First-principles data

[r2SCAN+U] ZnCrF6 (R-3): magnetisation = 0.24 T
[r2SCAN+U] Tutton's salt Cs2Fe(SO4)2·6H2O: magnetisation = 0.13 T
[r2SCAN+U] Li7UO6 (#146): magnetisation = 0.082 T
[r2SCAN+rVV10] Tl3La2CeS6 (#12): magnetisation = 0.034 T